First-principles data

TiTa2Cr in P4/mmm was studied in r²SCAN + spin-orbit coupling, where its orbital moments (spins along c, Ta) equals -0.013 μB and its orbital moments (spins along a, Ta) equals -0.009 μB.
Within r²SCAN+rVV10 with HSE06 band edges, Au3Bi4Y3 in I-43d is found to have a p type limit above valence band of -0.19 eV and a n type limit below conduction band of -0.19 eV.